Calculated properties

At the HSE06 hybrid DFT level, the (0 0 1) surface plane of Cs3NpO2Cl4 (C2/c, No. 15) (outermost layer a half-occupied layer of Cs, subsurface CsOCl, from the bulk band edges) shows a surface ionization energy of 5.25 eV.
According to HISS+SOC, the (1 0 0) surface plane of Pb5CdS6 (C2/m, No. 12) (10.1 Å thick film) has a surface ionization energy of 5.96 eV.
At the HSE06 hybrid DFT level, the (1 0 0) surface plane of SiTeS (P2_1/c, No. 14) (outermost layer Te, subsurface S, from the bulk band edges) shows a surface ionization energy of 6.04 eV.
At the r2SCAN meta-GGA level, the (111) surface of Zn2Ti3O8 (C2/m) (ending in O over O and Ti, from the bulk band edges) shows a surface ionization energy of 7.38 eV.
At the TASK level, the (0 1 0) surface plane of Ga5AlN3Sb3 (Cm, No. 8) (11.1 Å thick film) shows a surface ionization energy of 4.87 eV.
According to r2SCAN meta-GGA, the (11-20) surface plane of HgZn2S3 (P3m1, No. 156) (7.8 Å thick film) has a surface ionization energy of 6.16 eV.
At the HSE06 hybrid DFT level, the (0 1 0) surface plane of BaLaAlO4 (P2_12_12_1, No. 19) (outermost layer a half-occupied layer of La2O2, subsurface BaO, pattern: 1 of 2 that end so, from the bulk band edges) shows a surface ionization energy of 4.97 eV.
According to HSE06 hybrid DFT, the (1 0 0) surface plane of ordered ZnTe0.125Se0.875 (F-43m, No. 216) (outermost layer a half-occupied layer of Zn, subsurface TeSe3, from the bulk band edges) has a surface ionization energy of 5.71 eV.